Calculated properties

* Li2Si3O7 [Pbcm], -1.6% uniaxial strain along [100]: HSE06 longest O bond length in the first coordination shell 1.657 angstrom, average transverse strain 0.409 %